Calculated properties

Calculations on tetragonal Ti₂NbBi (P4₂/mmc) with PBEsol yield a unit cell volume (Z = 2) of 146.1 Å³.
Calculations on trigonal MoTi₃S₄Se₄ (P3m1) with rev-vdW-DF2 yield a unit cell volume (Z = 1) of 241.8 Å³.
With r2SCAN+SOC, we obtain for tetragonal Zr₈AlGa (P4/m) a unit cell volume of 215.2 Å³, a number of formula units Z of 1 and a volume per atom of 21.52 Å³.
With r2SCAN, we obtain for orthorhombic WMoIrCoCu₄ (Amm2) a unit cell volume (16 atoms) of 206.8 Å³.
With PET-OMat-S (machine-learned potential), we obtain for tetragonal IrNiSi (P4/nmm) a unit cell volume of 75.52 Å³ and a number of formula units Z of 2.
Calculations on hexagonal CoIn₈ (P-62m) with r2SCAN yield a unit cell volume (Z = 1) of 211.1 Å³.
Calculations on orthorhombic Cs₃Ga₂(AsO₄)₃ (Cmc2₁) with r2SCAN yield a unit cell volume of 1522 Å³, a number of formula units Z of 4 and a volume per atom of 19.02 Å³.
With LDA, we obtain for tetragonal Be₄CdTe₅ (I-4m2) a unit cell volume of 473.8 Å³ and a number of formula units Z of 2.
Calculations on hexagonal SmZnGa (P6₃/mmc) with r2SCAN yield a unit cell volume of 126.5 Å³ and a number of atoms in the cell of 6.
Calculations on rhombohedral NaVCl₆ (R-3) with LDA (remark: doubtful: it relaxed to a cell whose proportions differ from the given one's by over 8%) yield a unit cell volume (hexagonal axes, Z = 3) of 519.4 Å³ and a volume per atom of 21.64 Å³.
Calculations on Ca4BiS2I (I4/mmm) with PET-OMAD-S (machine-learned potential) yield a unit cell volume of 444.7 Å³ and a number of formula units Z of 2.
With PBEsol, we obtain for Pb2Hg2SeTe3 (Pm) a unit cell volume of 263.9 Å³ and a number of atoms in the cell of 8.